Calculated properties

Calculations on AlPtMn (P63/mmc) with r2SCAN, from the optical spectrum yield an intraband plasma energy ħω_p of 6.47 eV.
Calculations on ordered Mg0.2Zn0.8Pd (P4/mmm) with r2SCAN meta-GGA yield a volume per atom of 14.3 Å3/atom.
With r2SCAN+rVV10 with HSE06 band edges, we obtain for an iodine atom occupying a tellurium lattice site (I(Te)) in ordered Ba0.5Ca0.5Te2 (P4/nbm) a ZPL energy for electron capture by the 0 charge state of 0.53 eV, a structural relaxation energy after a defect of charge 0 captures an electron of 0.25 eV, an average vibrational quantum for electron capture by a centre of charge 0 of 15 meV, a lower bound on the HR factor for electron capture at charge 0 of 17.0, a classical barrier for electron capture by multiphonon emission at a center of charge 0 of 0.08 eV and a free-to-bound emission peak (radiative electron capture, initial q = 0) of 0.28 eV.
Calculations on CaCo2GeP (I4mm) with r2SCAN meta-GGA yield a C11 of 220 GPa, a C12 of 37.5 GPa, a C13 of 64.3 GPa, a C33 of 136 GPa, a C44 of 84.9 GPa and a C66 of 84.0 GPa.
Calculations on ScTaC2 (R-3m) with r2SCAN meta-GGA yield a ħω_p of 3.76 eV, a vF,rms of 7.28 ×10⁵ m/s, a ρ·λ of 25.8 ×10⁻¹⁶ Ω m², a smallest principal plasma frequency of 3.60 eV, a maximum Drude plasma frequency of 3.83 eV and a resistivity–mean free path product along the best axis of 25.0 ×10⁻¹⁶ Ω m².
Calculations on TaFeZn2O6 (P21/m) with r2SCAN+U yield a hull distance of 85 meV/atom, a mass per unit volume of 7.38 g cm⁻³ and a formation energy E_f calculated with spin–orbit coupling (SOC) of -2.155 eV atom⁻¹.
Calculations on dithallium triselenide (Tl2Se3) (C2/c) with r2SCAN+rVV10 yield a shear modulus μ of 8.2 GPa, an E of 22.5 GPa, a Poisson's ratio σ of 0.37, a mass per unit volume of 7.78 g cm⁻³, a bulk modulus B of 27.5 GPa and a universal anisotropy index A^U of 4.5.
Calculations on MoNbSSe3 (P3m1) with r2SCAN-L yield an average DOS within approximately ±0.2 eV of the Fermi level of 0.477 states/eV per atom.